LaMn2Al9 (space group P6/mmm) was studied in r2SCAN, where its absorption cross section per unit volume of a small sphere in water from 400 to 700 nm equals 12 μm²/μm³ and its absorption cross section per unit volume of a small sphere in water from 700 to 1350 nm equals 3.7 μm²/μm³. SrZn12 (space group I4/mmm, No. 139) was studied in r2SCAN, where its absorption cross section per unit volume of a small sphere in water from 400 to 700 nm equals 7.8 μm²/μm³ and its absorption cross section per unit volume of a small sphere in water from 700 to 1350 nm equals 2.7 μm²/μm³. Ni6SnAs (space group P4/mmm) was studied in r2SCAN, where its absorption cross section per unit volume of a small sphere in water from 400 to 700 nm equals 19 μm²/μm³ and its absorption cross section per unit volume of a small sphere in water from 700 to 1350 nm equals 2.7 μm²/μm³. Within r2SCAN, TaNbSn (space group I4mm, No. 107) is found to have an absorption cross section per unit volume of a small sphere in water from 400 to 700 nm of 11 μm²/μm³ and an absorption cross section per unit volume of a small sphere in water from 700 to 1350 nm of 4.1 μm²/μm³. Mg8Rh2Ir (space group C2/m, No. 12) was studied in r2SCAN, where its absorption cross section per unit volume of a small sphere in water from 400 to 700 nm equals 19 μm²/μm³ and its absorption cross section per unit volume of a small sphere in water from 700 to 1350 nm equals 5.7 μm²/μm³. CeOs2Si2 (space group I4/mmm) was studied in r2SCAN, where its absorption cross section per unit volume of a small sphere in water from 400 to 700 nm equals 16 μm²/μm³ and its absorption cross section per unit volume of a small sphere in water from 700 to 1350 nm equals 6.1 μm²/μm³. Within r2SCAN, C14 Laves phase Li2Ca (space group P63/mmc, No. 194) is found to have an absorption cross section per unit volume of a small sphere in water from 400 to 700 nm of 117 μm²/μm³ and an absorption cross section per unit volume of a small sphere in water from 700 to 1350 nm of 1.8 μm²/μm³. Within r2SCAN+rVV10, orthorhombic tantalum nickel selenide is found to have an absorption cross section per unit volume of a small sphere in water from 400 to 700 nm of 13 μm²/μm³ and an absorption cross section per unit volume of a small sphere in water from 700 to 1350 nm of 4.3 μm²/μm³. Within r2SCAN, Sr3Pt4Ge2 (space group C2/m, No. 12) is found to have an absorption cross section per unit volume of a small sphere in water from 400 to 700 nm of 20 μm²/μm³ and an absorption cross section per unit volume of a small sphere in water from 700 to 1350 nm of 6.5 μm²/μm³. La2NiRh3Sb4 (space group P-4m2) was studied in r2SCAN, where its absorption cross section per unit volume of a small sphere in water from 400 to 700 nm equals 19 μm²/μm³ and its absorption cross section per unit volume of a small sphere in water from 700 to 1350 nm equals 8.8 μm²/μm³. Within r2SCAN, Ni3VTe4 (space group P-43m, No. 215) is found to have an absorption cross section per unit volume of a small sphere in water from 400 to 700 nm of 20 μm²/μm³ and an absorption cross section per unit volume of a small sphere in water from 700 to 1350 nm of 6.9 μm²/μm³. Within r2SCAN, TaPtAl (space group I4mm) is found to have an absorption cross section per unit volume of a small sphere in water from 400 to 700 nm of 12 μm²/μm³ and an absorption cross section per unit volume of a small sphere in water from 700 to 1350 nm of 3.4 μm²/μm³. Within r2SCAN+rVV10, Y3AuSe2 (space group Immm, No. 71) is found to have an absorption cross section per unit volume of a small sphere in water from 400 to 700 nm of 22 μm²/μm³ and an absorption cross section per unit volume of a small sphere in water from 700 to 1350 nm of 11 μm²/μm³. LiZr3Se6 (space group P-3m1, No. 164) was studied in r2SCAN+rVV10, where its absorption cross section per unit volume of a small sphere in water from 400 to 700 nm equals 15 μm²/μm³ and its absorption cross section per unit volume of a small sphere in water from 700 to 1350 nm equals 1.3 μm²/μm³. Within r2SCAN+rVV10, Sr3Y3MgS8 (space group R-3m, No. 166) is found to have an absorption cross section per unit volume of a small sphere in water from 400 to 700 nm of 1.0 μm²/μm³ and an absorption cross section per unit volume of a small sphere in water from 700 to 1350 nm of 5.6 μm²/μm³. CaPd5 (space group P6/mmm, No. 191) was studied in r2SCAN, where its absorption cross section per unit volume of a small sphere in water from 400 to 700 nm equals 20 μm²/μm³ and its absorption cross section per unit volume of a small sphere in water from 700 to 1350 nm equals 3.9 μm²/μm³.